{"compound": "Cs2Rb2RhO4", "space_group": "C2/m", "method": "r2SCAN", "ΔHf [eV per atom]": -1.27}
{"compound": "La6Ge2NS", "space_group": "P21/c", "method": "r²SCAN+rVV10", "distance between the nearest lanthanum and nitrogen atoms [Å]": 2.56, "distance between the nearest lanthanum and sulfur atoms [Å]": 2.91, "distance between the nearest lanthanum and germanium atoms [Å]": 3.10}
{"compound": "Mn2NiO8", "space_group": "P-3", "system": "spins 120° spiral", "method": "rev-vdW-DF2", "total magnetic moment per atom [μB per atom]": 0.00}
{"compound": "Ti6Fe5Ni", "space_group": "Cmmm", "method": "r2SCAN", "total magnetic moment per atom [μB per atom]": 0.17}
{"compound": "BaLaGaO4", "space_group": "P212121", "system": "neutral Ga vacancy, Ga-rich", "method": "r2SCAN", "energy of formation [eV]": 7.78}
{"compound": "Fr2NaLaAt6", "space_group": "Fm-3m", "method": "r²SCAN+rVV10", "lanthanum 5d occupation number per atom": 1.8, "centre of gravity of the occupied La 5d states with respect to the top of the valence band [eV]": -2.02, "lanthanum 4f occupation number per atom": 0.2, "centre of gravity of the occupied La 4f states with respect to the top of the valence band [eV]": -0.67, "astatine 6p occupation number per atom": 5.5, "centre of gravity of the occupied At 6p states with respect to the top of the valence band [eV]": -1.15}
{"compound": "monoclinic HfO2", "space_group": "P2_1/c", "system": "Ca–S complex (Ca_{Hf}–S_{O})", "method": "r2SCAN", "remark": "Ca_Hf–S_O(+4) may not be converged; the host may rearrange around Ca_Hf(0)", "binding energy Eb for (Ca_{Hf}–S_{O})^+4 from Ca_{Hf}^0 + S_{O}^+4 (isolated defects minus complex) [eV]": 3.05}
{"compound": "YbBO3", "space_group": "R-3c", "system": "at 600 K", "method": "r2SCAN", "phonon thermal conductivity along the a axis [W m-1 K-1]": 2.7, "κL,b [W m-1 K-1]": 2.7, "lattice thermal conductivity κl in the c direction [W m-1 K-1]": 3.5}